When orthorhombic Ni2PdSi (Cmcm, #63) is calculated with r2SCAN, the occupation n_3d per Ni atom is 8.9, the barycentre of the filled part of the Ni 3d band referenced to the Fermi energy is -1.89 eV, the occupation n_4d per Pd atom is 9.3, the barycentre of the filled part of the Pd 4d band referenced to the Fermi energy is -3.45 eV, the occupation n_3p per Si atom is 3.0 and the barycentre of the filled part of the Si 3p band referenced to the Fermi energy is -4.70 eV.
We ran r2SCAN+U on cubic Cu6AmO8Cl (Fm-3m, #225) and found that its occupation n_3p per Cl atom is 5.7, its barycentre of the filled part of the Cl 3p band referenced to the Fermi energy is -1.98 eV, its occupation n_2p per O atom is 5.0 and its barycentre of the filled part of the O 2p band referenced to the Fermi energy is -3.74 eV.
We ran r2SCAN on tetragonal FeNi12Al3 (P4/mmm, #123) and found that its occupation n_3d per Fe atom is 6.6, its barycentre of the filled part of the Fe 3d band referenced to the Fermi energy is -3.66 eV, its occupation n_3d per Ni atom is 8.8, its barycentre of the filled part of the Ni 3d band referenced to the Fermi energy is -2.17 eV, its occupation n_3p per Al atom is 2.4 and its barycentre of the filled part of the Al 3p band referenced to the Fermi energy is -4.37 eV.
When hexagonal Sc2Mn12GaGe11 (P-6m2, #187) is calculated with r2SCAN, the occupation n_4p per Ga atom is 2.2, the barycentre of the filled part of the Ga 4p band referenced to the Fermi energy is -3.68 eV, the occupation n_4s per Ge atom is 1.4, the barycentre of the filled part of the Ge 4s band referenced to the Fermi energy is -8.90 eV, the occupation n_4p per Ge atom is 3.0 and the barycentre of the filled part of the Ge 4p band referenced to the Fermi energy is -3.49 eV.
We ran r2SCAN+U+rVV10 on monoclinic Pb3MnBr6Cl2 (C2/m, #12) and found that its occupation n_6s per Pb atom is 2.0, its band center ε_6s − E_VBM of occupied Pb states is -6.36 eV, its occupation n_6p per Pb atom is 1.3, its occupation n_3d per Mn atom is 5.2, its band center ε_3d − E_VBM of occupied Mn states is -3.19 eV and its occupation n_4p per Br atom is 5.5.
We ran r2SCAN on hexagonal TiNiGa (P-62m, #189) and found that its occupation n_3d per Ti atom is 2.9, its barycentre of the filled part of the Ti 3d band referenced to the Fermi energy is -2.17 eV, its occupation n_3d per Ni atom is 8.8, its barycentre of the filled part of the Ni 3d band referenced to the Fermi energy is -2.54 eV, its occupation n_4s per Ga atom is 1.2 and its barycentre of the filled part of the Ga 4s band referenced to the Fermi energy is -7.29 eV.
We ran r2SCAN on tetragonal Fe2CoNiN (P4/mmm, #123) and found that its occupation n_3d per Fe atom is 6.6, its barycentre of the filled part of the Fe 3d band referenced to the Fermi energy is -3.21 eV, its occupation n_3d per Co atom is 7.7, its barycentre of the filled part of the Co 3d band referenced to the Fermi energy is -2.69 eV, its occupation n_3d per Ni atom is 8.7 and its barycentre of the filled part of the Ni 3d band referenced to the Fermi energy is -2.26 eV.
We ran r2SCAN+rVV10 on triclinic C14H14IN3O2 (P-1, #2) and found that its occupation n_2p per N atom is 3.0, its band center ε_2p − E_VBM of occupied N states is -4.85 eV, its occupation n_5p per I atom is 4.8 and its band center ε_5p − E_VBM of occupied I states is -2.25 eV.
When orthorhombic Zr3NiIr2Zn2Al (Amm2, #38) is calculated with r2SCAN, the occupation n_4d per Zr atom is 3.2, the barycentre of the filled part of the Zr 4d band referenced to the Fermi energy is -2.61 eV, the occupation n_3d per Ni atom is 9.0, the barycentre of the filled part of the Ni 3d band referenced to the Fermi energy is -1.94 eV, the occupation n_5d per Ir atom is 8.0 and the barycentre of the filled part of the Ir 5d band referenced to the Fermi energy is -3.16 eV.
We ran r2SCAN on tetragonal La2YMg5 (I4/mmm, #139) and found that its occupation n_5d per La atom is 2.8, its barycentre of the filled part of the La 5d band referenced to the Fermi energy is -1.08 eV, its occupation n_4f per La atom is 0.1, its barycentre of the filled part of the La 4f band referenced to the Fermi energy is -0.59 eV, its occupation n_4d per Y atom is 2.9 and its barycentre of the filled part of the Y 4d band referenced to the Fermi energy is -1.12 eV.
When rhombohedral Y4Ag3Ga (R-3m, #166) is calculated with r2SCAN, the occupation n_4p per Ga atom is 2.7 and the barycentre of the filled part of the Ga 4p band referenced to the Fermi energy is -1.84 eV.
We ran r2SCAN on orthorhombic Sc8Rh2Al (Imm2, #44) and found that its occupation n_3d per Sc atom is 1.8, its barycentre of the filled part of the Sc 3d band referenced to the Fermi energy is -1.60 eV, its occupation n_4d per Rh atom is 8.4, its barycentre of the filled part of the Rh 4d band referenced to the Fermi energy is -2.97 eV, its occupation n_3p per Al atom is 2.9 and its barycentre of the filled part of the Al 3p band referenced to the Fermi energy is -2.16 eV.